First-principles data

FePd3Pt5 in Imm2, orthorhombic, antiferromagnetic order between adjacent (001) planes | HSE06 (remark: doubtful) | energy relative to the ferromagnetically initialized state: 217.8 meV per Fe atom